| Crystal | Symmetry | Functional | Result | lab value |
|---|---|---|---|---|
| monoclinic Ba$_{2}$Si$_{3}$O$_{8}$ | P2$_{1}$/c, monoclinic | r²SCAN | energy above the hull (EAH) 0.0 meV/atom; atomisation energy per atom 6.34 eV/atom; density 3.95 g/cm3 | density = 3.93 g/cm³ |
| rhombohedral Li$_{3}$Ce$_{3}$PuSe$_{8}$ | R$\bar{3}$m, rhombohedral | r2SCAN+rVV10 | energy above the hull (EAH) 43 meV/atom; atomisation energy per atom 4.71 eV/atom; density 5.59 g/cm3; formation energy per atom including spin-orbit coupling -1.834 eV/atom | - |
| orthorhombic BaSi$_{2}$O$_{2}$N$_{2}$ | Cmc2$_{1}$, orthorhombic | r²SCAN | energy above the hull (EAH) 0.0 meV/atom; atomisation energy per atom 6.09 eV/atom; density 4.53 g/cm3 | - |
| SiN2 | Pa-3 | r²SCAN | energy above the hull (EAH) 375 meV/atom; atomisation energy per atom 5.37 eV/atom; density 4.26 g/cm3 | - |
| triclinic C$_{6}$H$_{16}$B$_{10}$ | P$\bar{1}$, triclinic | r2SCAN+rVV10 | energy above the hull (EAH) 102 meV/atom; atomisation energy per atom 4.68 eV/atom; density 1.16 g/cm3 | - |
| monoclinic FrRbO$_{2}$ | C2/c, monoclinic | r2SCAN+rVV10 | energy above the hull (EAH) 23 meV/atom; density 5.74 g/cm3; formation energy per atom including spin-orbit coupling -1.137 eV/atom | - |
| monoclinic C$_{8}$H$_{10}$N$_{4}$OS$_{2}$ | P2$_{1}$, monoclinic | r2SCAN+rVV10 | energy above the hull (EAH) 255 meV/atom; atomisation energy per atom 4.59 eV/atom; density 1.59 g/cm3 | - |
| triclinic BaFe(SeO$_{4}$)$_{2}$ | P$\bar{1}$, triclinic | r2SCAN+U | energy above the hull (EAH) 66 meV/atom; density 4.75 g/cm3 | - |
| monoclinic Zn(NO$_{3}$)$_{2}$·2H$_{2}$O | P2$_{1}$/c, monoclinic | r2SCAN+rVV10 | energy above the hull (EAH) 0.0 meV/atom; atomisation energy per atom 3.73 eV/atom; density 2.70 g/cm3 | - |
| monoclinic SrB$_{3}$O$_{4}$(OH)$_{3}$ | P2$_{1}$/c, monoclinic | r²SCAN | energy above the hull (EAH) 0.0 meV/atom; atomisation energy per atom 5.66 eV/atom; density 2.98 g/cm3 | - |
| rhombohedral NaRuO$_{3}$ | R$\bar{3}$, rhombohedral | r²SCAN | energy above the hull (EAH) 0.0 meV/atom; atomisation energy per atom 4.59 eV/atom; density 4.66 g/cm3 | - |
| CuSO4 | P-42c | r2SCAN+U | energy above the hull (EAH) 114 meV/atom; density 3.43 g/cm3 | CuSO4 (chalcocyanite, Pnma): density = 3.89 g/cm³ (calculated from the cell, X-ray cell) |
| monoclinic KNa$_{3}$Tl$_{2}$I$_{6}$ | C2/m, monoclinic | r2SCAN+rVV10 | energy above the hull (EAH) 15 meV/atom; atomisation energy per atom 2.72 eV/atom; density 4.73 g/cm3; formation energy per atom including spin-orbit coupling -1.207 eV/atom | - |
| rhombohedral K$_{2}$Sn(SO$_{4}$)$_{2}$ | R$\bar{3}$m, rhombohedral | r²SCAN | energy above the hull (EAH) 38 meV/atom; atomisation energy per atom 4.36 eV/atom; density 3.61 g/cm3; formation energy per atom including spin-orbit coupling -1.777 eV/atom | - |
| Li4Ce3USe8 | R-3m | r²SCAN | energy above the hull (EAH) 9 meV/atom; atomisation energy per atom 4.58 eV/atom; density 5.41 g/cm3; formation energy per atom including spin-orbit coupling -1.830 eV/atom | - |
| LiSrPaSe4 | Imma | r2SCAN+rVV10 | energy above the hull (EAH) 44 meV/atom; atomisation energy per atom 4.74 eV/atom; density 5.57 g/cm3; formation energy per atom including spin-orbit coupling -1.720 eV/atom | - |
| triclinic CsMgFe$_{2}$Cl$_{8}$ | P$\bar{1}$, triclinic | r2SCAN+U+rVV10 | energy above the hull (EAH) 79 meV/atom; density 2.78 g/cm3 | - |
| CsOsCl6 | R-3m | r2SCAN+rVV10 | energy above the hull (EAH) 24 meV/atom; atomisation energy per atom 3.33 eV/atom; density 3.93 g/cm3; formation energy per atom including spin-orbit coupling -1.176 eV/atom | - |
| tetragonal CaV$_{4}$O$_{9}$ | P4/n, tetragonal | r2SCAN+U | energy above the hull (EAH) 8 meV/atom; density 3.73 g/cm3 | - |
| tetragonal LiBaSF | P4/nmm, tetragonal | r²SCAN | energy above the hull (EAH) 36 meV/atom; atomisation energy per atom 4.63 eV/atom; density 4.07 g/cm3 | - |
| rhombohedral CaFe$_{2}$O(BO$_{3}$)$_{2}$ | R32, rhombohedral | r2SCAN+U | energy above the hull (EAH) 73 meV/atom; density 2.78 g/cm3 | - |
| Sr3CaO4 | Cmmm | r²SCAN | energy above the hull (EAH) 27 meV/atom; atomisation energy per atom 5.36 eV/atom; density 4.66 g/cm3 | - |
| RbK2Hg2Br7 (rubidium potassium mercury bromide) | I4/mmm, no. 139 | r2SCAN+rVV10 | energy above the hull (EAH) 58 meV/atom; atomisation energy per atom 2.44 eV/atom; density 4.53 g/cm3; formation energy per atom including spin-orbit coupling -1.224 eV/atom | - |
| FeInF6 | R-3 | r2SCAN+U | energy above the hull (EAH) 7 meV/atom; density 4.34 g/cm3 | - |
| monoclinic Rb$_{2}$Ca$_{2}$NpO$_{6}$ | C2/m, monoclinic | r2SCAN+U | energy above the hull (EAH) 34 meV/atom; density 4.83 g/cm3 | - |
| monoclinic CsRb$_{3}$Bi$_{2}$O$_{5}$ | Cm, monoclinic | r²SCAN | energy above the hull (EAH) 32 meV/atom; atomisation energy per atom 3.41 eV/atom; density 5.23 g/cm3; formation energy per atom including spin-orbit coupling -1.384 eV/atom | - |
| triclinic (C$_{2}$H$_{6}$OS)(CH$_{2}$Cl$_{2}$) | P$\bar{1}$, triclinic | r2SCAN+rVV10 | energy above the hull (EAH) 179 meV/atom; atomisation energy per atom 3.67 eV/atom; density 1.58 g/cm3 | - |
| tetragonal Fr$_{2}$AuCl$_{4}$ | P4/mmm, tetragonal | r2SCAN+rVV10 | energy above the hull (EAH) 83 meV/atom; density 4.78 g/cm3; formation energy per atom including spin-orbit coupling -1.492 eV/atom | - |
| FrPbI2Br | P4/mmm | r2SCAN+rVV10 | energy above the hull (EAH) 37 meV/atom; density 5.45 g/cm3; formation energy per atom including spin-orbit coupling -1.176 eV/atom | - |
| hexagonal RbAs$_{4}$O$_{6}$At | P6/mmm, hexagonal | r2SCAN+rVV10 | energy above the hull (EAH) 0.0 meV/atom; density 5.07 g/cm3; formation energy per atom including spin-orbit coupling -1.370 eV/atom | - |
| C11H10AgN3O3 | No. 13 | r2SCAN+rVV10 | energy above the hull (EAH) 367 meV/atom; atomisation energy per atom 4.87 eV/atom; density 2.08 g/cm3 | - |
| K3PaV2O8 | C2/m | r²SCAN | energy above the hull (EAH) 76 meV/atom; atomisation energy per atom 5.67 eV/atom; density 4.13 g/cm3; formation energy per atom including spin-orbit coupling -2.755 eV/atom | - |